formula	symmetry	case	observed	method	remark	result
Pb5CdSe3Te3	P3m1	-1.5% biaxial strain in the (11-20) plane	-	DFT-PBEsol	-	conduction-band effective mass 0.16 m₀
Hg2AsCl2	C2/m	-	-	r2SCAN+rVV10	-	conduction-band density-of-states effective mass 0.46 m₀; effective conduction band density of states (300 K) 7.9e+18 per cm³; energy separation between the two lowest conduction bands 1.35 eV; effective hole mass 1.2 m₀; mdh* 1.7 m₀; 300 K effective density of valence-band states NV 5.4e+19 per cm³
amorphous Fe68Co22B10	-	-	-	DFT-r2SCAN	a learned potential made the glass	material density 7.733 g/cm^3; mean coordination 12.475; mean bond length ⟨d⟩ 2.520 Å; formation energy 0.060 eV/atom
TbCoSn2	P-1, No. 2	-	-	DFT-r2SCAN	-	modulus of rigidity (G) 33.2 GPa; tensile modulus 87.5 GPa; Poisson ratio 0.32; D_calc 8.56 g/cm^3; modulus of hydrostatic compression 78.8 GPa; universal anisotropic index 1.2
Lu3InC	P63/mmc	-	-	DFT-r2SCAN	-	volume 22.2 Å3/atom
CaLaCuGa	F-43m, No. 216	-	-	DFT-r2SCAN	-	volume 24.5 Å3/atom
Sc3Sn	P6_3/mmc, No. 194	-	-	DFT-r2SCAN	-	compression modulus 72 GPa
sarcopside-type Ni3(PO4)2	P2_1/c, No. 14	Ni vacancy hopping, ion charge: 2, path: the easiest that leads in all three directions	-	r2SCAN+U on a learned potential's paths	-	Em (3D) 1.83 eV
LiCaAlF6 (LiCAF)	-	-	Young's modulus = 96 GPa	r2SCAN+D3	-	shear modulus (isotropic average) 39.8 GPa; E_iso 102 GPa; Poisson's ratio (polycrystalline average) 0.279; second-order elastic constant C11 128 GPa; second-order elastic constant C12 47.6 GPa; second-order elastic constant C13 56.7 GPa
SiO2 (100) [P4_12_12]/BAs (110) stack	-	-	-	r2SCAN+rVV10	-	shortest distance across the interface 1.42 Å
CuC2N3	Cmcm	interstitial H	-	r2SCAN+rVV10 with HSE06 band edges	-	(+/0) defect level above the top of the valence band 0.98 eV; (+/0) defect level below the bottom of the conduction band 2.42 eV; (0/−) defect level above the top of the valence band 1.86 eV; (0/−) defect level below the bottom of the conduction band 1.54 eV
Sr2NiAuN	P4/mmm, No. 123	-	-	DFT-r2SCAN	-	volume 20.8 Å3/atom
ScMg2Ni	I4/mmm	-	-	DFT-r2SCAN	-	Sc 3d PDOS at EF (states/eV/Sc atom) 0.94; Ni 3d PDOS at EF (states/eV/Ni atom) 0.57
NdCuS2	P2_1/c, No. 14	-	-	r2SCAN+rVV10	-	D_calc 5.75 g/cm^3; energy relative to competing phases -37 meV atom⁻¹
MgV4O10	Pmm2, No. 25	-	-	r2SCAN+U	-	electric field gradient Vzz at Mg -1.85 ×10²¹ V/m²; Mg quadrupolar asymmetry parameter ηQ 0.10; size of the Mg NMR quadrupolar coupling CQ 8.91 MHz; highest nuclear quadrupole resonance frequency of magnesium 2.67 MHz
CdAs2O6	P-31m	at 300 K	-	DFT-r2SCAN	-	third-order force as a percentage of the second-order force for classical thermal displacements 11; % of heat-carrying phonon scattering from 4ph processes 7; percentage of κ_lat carried by phonon coherences 3
ordered Cs0.5K0.5C2N3	C2/c, No. 15	-	-	DFT-HSE06	-	calculated minimum direct energy gap 5.62 eV; calculated Eg (with SOC) 5.62 eV
CrCo3P4	Pm, No. 6	-	-	DFT-r2SCAN	-	elastic stiffness constant C44 136 GPa; elastic stiffness constant C55 140 GPa; elastic stiffness constant C66 141 GPa; elastic stiffness constant C15 -1.4 GPa; elastic stiffness constant C25 10.1 GPa; elastic stiffness constant C35 6.4 GPa
Fe2V(PO4)3	C2/c, No. 15	T = 300 K	-	r2SCAN+U	-	κL along a 2.2 W m⁻¹ K⁻¹; lattice contribution to the b-axis thermal conductivity 2.2 W m⁻¹ K⁻¹; κL along c 2.2 W m⁻¹ K⁻¹
C5H5CuIN3O	C2/c, No. 15	-	-	r2SCAN+rVV10	-	calculated energy gap 0.71 eV
BiCu3O2(SeO3)2I	Pmmn	-	-	r2SCAN+rVV10	-	average second-order on-site IFC of Bi atoms 159 N/m; average second-order on-site IFC of Cu atoms 200 N/m; average second-order on-site IFC of Se atoms 517 N/m; average second-order on-site IFC of I atoms 43 N/m; average second-order on-site IFC of O atoms 216 N/m
Mn6AlGe	P4/mmm	-	-	DFT-PBEsol	-	a-axis resistivity at 300 K 73 μΩ cm; ρ (I ∥ b) at 300 K 55 μΩ cm; ρ (I ∥ c) at 300 K 150 μΩ cm
C13H15N3O2S	P-1, No. 2	-	-	r2SCAN+rVV10	-	Bader volume averaged over C sites 10.0 Å^3; Bader volume averaged over H sites 5.9 Å^3; Bader volume averaged over O sites 17.6 Å^3; Bader volume averaged over N sites 18.5 Å^3; Bader volume averaged over S sites 5.5 Å^3
Na3Ga(HPO4)(PO4)(OH)	C2/m, No. 12	positive charge carriers (holes)	-	HSE06+SOC	The holes are so heavy that they may hop rather than move in bands, which the calculation assumes	thermopower S with 1e+18 carriers/cm³ at 900 K 814 μV K⁻¹; thermopower S with 1e+19 carriers/cm³ at 900 K 616 μV K⁻¹; thermopower S with 1e+20 carriers/cm³ at 900 K 418 μV K⁻¹; thermopower S with 1e+21 carriers/cm³ at 900 K 223 μV K⁻¹
MgZn3Se4	I-42m	(001) surface, ending in half a plane of Zn over 2 Se, from the bulk band edges	-	DFT-HSE06	-	surface electron affinity χ 3.51 eV
α-Ge3N4	-	As replacing Ge, Wyckoff position 6c at (0.08, 0.51, 0)	-	DD-RSH-CAM	-	(+/−) defect level above the top of the valence band 3.91 eV; (+/−) defect level below the bottom of the conduction band 0.61 eV
La3RhIr2Sn3	P-62m, No. 189	-	-	DFT-r2SCAN	-	volume 23.0 Å3/atom
Sc2(CN2)3	R-3c, No. 167	conduction-band electrons	-	HSE06+SOC	-	thermopower S with 1e+18 carriers/cm³ at 600 K -808 μV K⁻¹; thermopower S with 1e+19 carriers/cm³ at 600 K -610 μV K⁻¹; thermopower S with 1e+20 carriers/cm³ at 600 K -412 μV K⁻¹; thermopower S with 1e+21 carriers/cm³ at 600 K -214 μV K⁻¹
rhombohedral LaAlO3 (0001)/hexagonal MoS2 (0001) stack	-	-	-	r2SCAN+rVV10	-	work of separation 0.367 J/m^2; shortest distance across the interface 2.94 Å; interface dipole -0.110 eV
defect chalcopyrite HgGa2Se4	I-4, No. 82	-	-	rev-vdW-DF2	-	volume 26.1 Å3/atom
Ca3Au2In9	Immm	-	-	DFT-r2SCAN	-	absorption cross section per unit volume of a small sphere in water from 400 to 700 nm 12 μm²/μm³; absorption cross section per unit volume of a small sphere in water from 700 to 1350 nm 3.6 μm²/μm³
InTaO4	Cmmm	-	-	DFT-r2SCAN	-	In 5s orbital occupancy per atom 0.5; normalized first moment of the occupied In 5s projected density of states about the VBM -5.05 eV; In 5p orbital occupancy per atom 0.7; normalized first moment of the occupied In 5p projected density of states about the VBM -3.52 eV; Ta 5d orbital occupancy per atom 2.3; normalized first moment of the occupied Ta 5d projected density of states about the VBM -3.85 eV